1. V5CoSi2 (P-4m2, #115): PET-OMat-S (machine-learned potential) heat of formation -0.46 eV per atom
2. yttrium(III) selenite (P63/m, #176): DFT-r2SCAN heat of formation -1.99 eV per atom; vs expt.: Y2(SeO3)3 (phase not stated): formation enthalpy = -2900 kJ/mol (single crystal, 298 K, solution calorimetry)
3. Ca2Al5F19 (P-1, #2): DFT-r2SCAN heat of formation -3.93 eV per atom
4. (N2H5)4(P4O12) (P-1): r2SCAN+rVV10 heat of formation -1.02 eV per atom
5. V5Ru2Ir (I4/mmm, #139): DFT-r2SCAN heat of formation -0.40 eV per atom
6. CaNi4S2O6 (P-3m1, #164): DFT-HSE06 heat of formation -1.01 eV per atom
7. NaTlUS3 (P21/m, #11): r2SCAN+rVV10 heat of formation -1.38 eV per atom
8. SrCaNi4Ge2 (P-6m2): DFT-r2SCAN heat of formation -0.43 eV per atom
9. ScTi14Re5OsB18 (Amm2): DFT-PBEsol heat of formation -0.89 eV per atom
10. barium metasilicate (P-1, #2): DFT-r2SCAN heat of formation -3.21 eV per atom; vs expt.: BaSiO3 (P212121): formation enthalpy = -1623.6 kJ/mol (298 K)
11. TaV2Co5 (I4/mmm, #139): DFT-r2SCAN heat of formation -0.08 eV per atom
12. TiTaCo (Fmmm, #69): DFT-r2SCAN heat of formation -0.17 eV per atom